Within revPBE+D3, EuZnGeS4 [Fddd, #70] (remark: in its own antiferromagnetic order) is found to have a net moment per formula unit of 0.00 μB.

Within r2SCAN, CeNiSn [F-43m] is found to have a net moment per formula unit of 0.00 μB.

Within vdW-DF-cx, Y-124 (Ba2YCu4O8) is found to have a net moment per formula unit of 0.00 μB.

WP [I41md, #109] was studied in PBEsol, where its net moment per formula unit equals 0.00 μB.

Within r2SCAN, Sr2CeBiO6 [P21/c, #14] is found to have a net moment per formula unit of 0.00 μB.

Within rev-vdW-DF2, MnGeO2 [P4mm, #99] (remark: another spin order may be lower) is found to have a net moment per formula unit of 3.68 μB.

Ba2AlIrO6 [Fm-3m] was studied in r2SCAN, where its net moment per formula unit equals 2.0 μB.

Ta3MnIr4 [Cmmm, #65] was studied in r2SCAN (remark: another spin order may be lower), where its net moment per formula unit equals 1.97 μB.

AgIn23Sb8S48 [Pm] was studied in HSEsol, where its net moment per formula unit equals 0.00 μB.

Within PBEsol, YMn2GeSi [I4mm, #107] (remark: other calculations of this phase find no net moment) is found to have a net moment per formula unit of 3.56 μB.

CuZnGe [F-43m] was studied in r2SCAN, where its net moment per formula unit equals 0.00 μB.

Within r2SCAN, CaMnO3 [Pnma, #62] is found to have a net moment per formula unit of 0.00 μB.

Within r2SCAN, CsBaSiTe3 [C2/m] is found to have a net moment per formula unit of 0.00 μB.

Within r2SCAN, LaPd2Ge2 [I4/mmm] is found to have a net moment per formula unit of 0.00 μB.

Ti2VO5 [Cmcm] was studied in r2SCAN, where its net moment per formula unit equals 0.00 μB.

VMo2N3 [Pmn21, #31] was studied in r2SCAN, where its net moment per formula unit equals 0.00 μB.

Ag2InAlSe4 [I-4, #82] was studied in HSE06+D3, where its net moment per formula unit equals 0.00 μB.

Within r2SCAN+U, CrVAsO6 [P42nm, #102] is found to have a net moment per formula unit of 0.00 μB.

Within HSE06+D3, chalcopyrite LiGaTe2 [I-42d, #122] is found to have a net moment per formula unit of 0.00 μB.

C12H10CuN2O8 [P-1, #2] was studied in r2SCAN+rVV10, where its net moment per formula unit equals 0.00 μB.

Within r2SCAN, β-Sb2O3 is found to have a net moment per formula unit of 0.00 μB.

Co2Pt7 [P-31m, #162] was studied in PBEsol, where its net moment per formula unit equals 6.05 μB.

Within r2SCAN, Zr2Ti5Co2Rh [P4/mbm, #127] is found to have a net moment per formula unit of 0.00 μB.

FeCu3Ni3 [I4mm] was studied in HSE06 (remark: doubtful: it relaxed to a cell whose proportions differ from the given one's by over 8%; another spin order may be lower), where its net moment per formula unit equals 5.54 μB.